Computed values

Ba2TlIn [Amm2, No. 38]
functional: r²SCAN
average Ba Bader charge: 1.09 e
average Tl Bader charge: -1.10 e
average In Bader charge: -1.07 e

Sc5Co4Ni [P4/mmm, No. 123]
functional: r²SCAN
reflectivity at 450 nm: 48 %
reflectivity at 550 nm: 42 %
reflectivity at 633 nm: 42 %
reflectivity at 650 nm: 42 %

Ti2V2Ga3 [Cmmm, No. 65]
functional: r²SCAN
colour parameter L*: 79
CIELAB a*: -1
CIELAB b* (+ yellow, − blue): 7
chroma in the CIE L*a*b* colour space: 7

(110)-oriented FeCoPt surface [I4mm, No. 107], 5.7 Å film
functional: PBEsol
surface energy: 2.54 J m⁻²

Gd3(BO3)2F3 [C2/c, No. 15]
functional: HSE06
calculated E_g^dir: 7.42 eV

SrMn4F12 [Im-3m, No. 229]
functional: r2SCAN+U
Sr 4d PDOS at E_F (states/eV/Sr atom): 0.002
Mn 3d PDOS at E_F (states/eV/Mn atom): 0.45
F 2p PDOS at E_F (states/eV/F atom): 0.086

AuGeAs [C2, No. 5]
functional: r²SCAN
shortest As–As distance: 2.45 Å
shortest Ge–As bond length: 2.46 Å
shortest Au–Ge bond length: 2.48 Å

magnesium monoxide, Co_Mg
functional: HSE06
ZPL (h⁺ capture at q = -1): 5.14 eV
E_rel (h⁺ capture at q = -1): 1.18 eV
average phonon energy for hole capture in charge state -1: 77 meV
lower bound on the electron–phonon coupling strength (Huang–Rhys S) for hole capture at defect charge -1: 15.3
classical activation barrier to radiationless hole capture at a centre of charge -1: 3.32 eV
peak photon energy emitted if hole capture by the -1 charge state is radiative: 3.96 eV

TlCeAlS4 [P21/m, No. 11]
functional: r2SCAN+rVV10 shifted to the HSE06 gap
calculated absorption edge offset above E_g: 0.01 eV
direct absorption onset at α = 10 μm⁻¹: 1.92 eV
direct absorption coefficient at 589 nm: 21 per μm
ideal solar conversion efficiency of a 0.5 micron thick PV cell without phonon-assisted absorption: 32.9 %

RbBa2Cr2Cl11 [I4/mmm, No. 139]
functional: r2SCAN+U+rVV10
Cl 3p electron count per atom (filled states): 5.6
occupied Cl 3p band centre relative to the VBM: -1.66 eV

Hf3Sn2B3 [P-6m2, No. 187]
functional: r²SCAN
B_0: 149 GPa

Ti6MnRu5 [Immm]
functional: r²SCAN
optical absorption per unit volume of a small spherical particle in water between 400 and 700 nm: 6.6 μm²/μm³
optical absorption per unit volume of a small spherical particle in water between 700 and 1350 nm: 2.6 μm²/μm³

Ti2NbWC4 [P2/m]
functional: isotropic Eliashberg theory in r2SCAN
superconducting critical temperature T_c from the isotropic Eliashberg equations: 11.5 K

LaInBi2 [P21/m, No. 11], spin-orbit: if heavy
functional: the Boltzmann equation for a metal (r2SCAN, scaled by Ziman's formula, with PBEsol's spin-orbit correction)
ρ_ph(77 K) from Ziman's formula (r2SCAN, with any SOC correction): 11.03 μΩ cm

Sr2N2F [C2/c, No. 15]
functional: HSE06
calculated E_g^dir: 1.18 eV

CaMgAgAuCd [C2221], on the lattice of CaMgAgAuZn
functional: PBEsol
remark: without LO-TO splitting
highest phonon wavenumber at q = 0 (without LO–TO splitting): 272 cm^-1

ZnIn2GeO6 [R3, No. 146]
functional: r²SCAN
remark: signs depend on the cell's orientation
r13^ion: -3.24 pm/V
r33^ion: -3.50 pm/V
r51^ion: -0.43 pm/V
r11^ion: -0.28 pm/V
r22^ion: -0.20 pm/V
r41^ion: 0.19 pm/V

Mg2AsN3 [Cmc21]
functional: r2SCAN+rVV10
average volume per atom: 11.9 Å3/atom

cubic disilver oxide [Pn-3m, No. 224]
functional: r2SCAN shifted to the HSE06 gap
direct absorption coefficient at 589 nm: 0.11 per μm
ideal solar conversion efficiency of a 0.5 micron thick PV cell without phonon-assisted absorption: 3.4 %

lithium holmium tetraphosphate [C2/c, No. 15], at 600 K
functional: r²SCAN
κ_L,a: 1.8 W/mK
b-axis lattice thermal conductivity: 1.7 W/mK
phonon thermal conductivity parallel to c: 1.6 W/mK

VTc2O8 [C2/m, No. 12]
functional: r²SCAN
mean atomic spin moment of vanadium including its induced spin density: 2.43 μB

SrIrF5 [C2/c, No. 15]
functional: r2SCAN shifted to the HSE06 gap
direct absorption onset at α = 1 μm⁻¹: 3.66 eV
calculated absorption edge offset above E_g: 0.73 eV
direct absorption onset at α = 10 μm⁻¹: 3.77 eV
direct absorption coefficient at 589 nm: 0.00 per μm
ideal solar conversion efficiency of a 0.5 micron thick PV cell without phonon-assisted absorption: 0.7 %

YTiIrO6 [C2/c]
functional: r2SCAN shifted to the HSE06 gap
index of refraction along b at a wavelength of 589 nm: 0.39
refractive index at 589 nm in a direction 7° from the a axis: 1.70
index of refraction at 589 nm almost perpendicular to the ab-plane: 3.17

SiHSeF [Pm], gap: HSE06
functional: the Bethe-Salpeter equation (on r2SCAN's bands)
S_1 exciton binding energy (BSE): 1.206 eV
splitting between the lowest singlet and the lowest bright exciton: 0.000 meV
E(first non-dark singlet) − E(S_1): 0.000 meV
total oscillator strength of the lowest bright exciton: 0.12 per nm³
polarization-maximized oscillator strength of the lowest bright excitonic transition: 0.4 per nm³
exciton singlet–triplet splitting: 263.6 meV